First-principles data

- InPSSn [No. 160]: DFT-PBEsol cell volume (hexagonal axes, 12 atoms) 302.2 Å³
- Ba2CuLa2O6 [No. 139]: PET-OMat-S (machine-learned potential) cell volume V 386.2 Å³, number of formula units Z 2
- FeNiPd2 [No. 10]: SCAN+rVV10 unit cell volume (Z = 1) 52.78 Å³, volume per atom 13.19 Å³
- ordered Sn0.25Ge0.625Si0.125 [No. 156]: DFT-PBEsol unit cell volume (8 atoms) 202.5 Å³